Computed values

compound & space group & case & functional & remark & result \\
\hline
Y2ScGaN4 & Pmm2 & - & PET-OMat-S (machine-learned potential) & - & mean atomic volume 13 Å³ per atom \\
La3NiZn3 & Imm2 & - & r²SCAN & - & unscreened plasma energy of the conduction electrons 2.65 eV; smallest principal Drude plasma energy ħω_p 2.05 eV; energy of the lowest plasmon mode 11.95 eV; negative of the ratio of the real to the imaginary part of the permittivity at 633 nm 0.41; αs (opaque sample) 36 %; daylight transmittance of a 10 nm film 28 % \\
Pd2AuSb & P4/mmm & - & r²SCAN & - & volume-normalized absorption cross section of a small nanosphere in water (400–700 nm) 16 μm²/μm³; volume-normalized absorption cross section of a small nanosphere in water (700–1350 nm) 4.9 μm²/μm³ \\
ZrCuSiAs-type LaZnAsO(100) surface & P4/nmm & terminated by LaZnAsO over LaZnAsO, from the bulk band edges & HSE & - & VBM depth below vacuum 3.9 eV \\
Sn3GeO5 & P2_1 & mobile holes (h⁺) & HSE06 + SOC & - & (S²σ/τ)_max at T = 300 K subject to abs(S) ≥ 100 μV/K 3.9 ×10¹⁰ W/(m K² s) \\
Mg2Sn3O8 & P6_3mc & at a temperature of 300 K & r²SCAN & - & upper cut-off frequency enclosing 50% of the integrated spectral thermal conductivity κ(ω) 65 1/cm; upper cut-off frequency enclosing 90% of the integrated spectral thermal conductivity κ(ω) 156 1/cm \\
Na7BiMg2HgTeO12 & C2 & - & r²SCAN & - & mean atomic volume 12 Å³ per atom \\
LaHf2Fe9 & R-3m & - & r²SCAN & - & N(EF) including spin-orbit coupling 0.52 per eV per atom; cohesive energy with SOC 4.85 eV atom⁻¹ \\
Co3In2Ge2 & C2/m & - & r²SCAN & - & Co 3d PDOS per atom integrated over occupied states 8.0; normalized first moment of the occupied Co 3d projected density of states about EF -1.81 eV; In 5s PDOS per atom integrated over occupied states 1.2; normalized first moment of the occupied In 5s projected density of states about EF -5.91 eV; In 5p PDOS per atom integrated over occupied states 2.1; normalized first moment of the occupied In 5p projected density of states about EF -3.66 eV \\
TaTiSi4 & F222 & 1:1 superlattice & LDA & - & average DOS within approximately ±0.4 eV of the Fermi level 0.286 states/eV per atom \\
Sc4Au3In & R-3m & at 3 GPa & GGA-PBEsol & - & lowest zone-centre optic mode frequency (negative when imaginary) 28.80 1/cm \\
Na3Sc2PaTe6 & C2/m & - & r²SCAN+rVV10 & - & mean atomic volume 30 Å³ per atom \\
Hf2ZrPt4Sb4 & I-42m & platinum-site vacancy (VPt) & r²SCAN with HSE06 band edges & - & unpaired electron number in the q = 0 state 0.00; unpaired electron number in the q = -1 state 1 \\
Mg3HgSe4 & Pmn2_1 & selenium-site vacancy (VSe), Wyckoff position 2a (0, 0.18, 0.37) & HSE & further charges may be stable & trap level Et − Ev (2+/0) 1.44 eV; trap depth Ec − Et (2+/0) 1.13 eV \\
L12 LuAl3 & - & mobile holes (h⁺) & HSE06 + SOC & - & thermopower at 600 K for a doping level of 1e+18 cm⁻³ 1 μV/K; thermopower at 600 K for a doping level of 1e+19 cm⁻³ 1 μV/K; thermopower at 600 K for a doping level of 1e+20 cm⁻³ 1 μV/K; thermopower at 600 K for a doping level of 1e+21 cm⁻³ 1 μV/K \\
Ag2CuSnSe4 & I-4 & neutral tin-site vacancy (VSn), 32-site supercell, all Δμ = 0 relative to the elemental phases & GAM & doubtful: it includes the strain energy of another functional's geometry & energy of formation 3.0 eV \\
AuCu7Sn8 & P2/m & neutral hydrogen in an interstitial position (H_i), 32-site supercell, all Δμ = 0 relative to the elemental phases & MS-B86bl & doubtful: it includes the strain energy of another functional's geometry & energy of formation 1.0 eV \\
Hf3CoSi3 & C2/m & - & r²SCAN & - & Hf 5d PDOS per atom integrated over occupied states 3.2; normalized first moment of the occupied Hf 5d projected density of states about EF -2.66 eV; Co 3d PDOS per atom integrated over occupied states 8.0; normalized first moment of the occupied Co 3d projected density of states about EF -2.29 eV; Si 3p PDOS per atom integrated over occupied states 3.0; normalized first moment of the occupied Si 3p projected density of states about EF -3.96 eV \\
F-43m AlAs(110) on a Fm-3m PbTe(110) substrate & - & - & r²SCAN+rVV10 with HSE06 band edges & - & valence band offset of AlAs with respect to PbTe -0.314 eV; conduction band offset of AlAs with respect to PbTe 1.28 eV \\
C13H13NO & P-1 & - & r²SCAN+rVV10 & - & hydrostatic pressure coefficient of the energy gap -137 meV/GPa; theoretical ∂Eg/∂(ln V) 1.70 eV; theoretical derivative of the smallest direct gap with respect to ln V 1.81 eV; inverse volume compressibility 12.5 GPa \\
bixbyite In2O3 & Ia-3 & Ge on In's site next to Zn on In's site & PBE0 & - & trap level Et − Ev (+/0) 0.90 eV \\
I-42d AgAlSe2(101) on an I-42d AgGaSe2(101) substrate & - & - & r²SCAN+rVV10 & not checked against measurements & valence band offset of AgAlSe2 with respect to AgGaSe2 -0.29 eV; conduction band offset of AgAlSe2 with respect to AgGaSe2 0.67 eV \\
V7W6 & R-3m & - & r²SCAN & - & CIELAB lightness 81; color coordinate a* -1; yellowness (b*) 0.00; CIELAB chroma C* 1 \\
Sr4In2N & I4_1/amd & - & r²SCAN & - & absorptive part ε2 of the interband dielectric function averaged from 800 to 2500 nm 12 \\